| Formula | Functional | Minimum distance across the interface d_min [angstrom] |
|---|---|---|
| TiIr3(100) on top of TaAs(001) | r2SCAN+rVV10 | 2.44 |